DFT results

Co4NiPt4 (I4/mmm) was studied in r2SCAN, where its G-modulus equals 84.8 GPa, its E-modulus equals 227 GPa, its Poisson ratio (ν) equals 0.34, its density equals 15.2 g/cm3, its bulk modulus of elasticity equals 232 GPa and its universal anisotropy factor AU equals 1.1.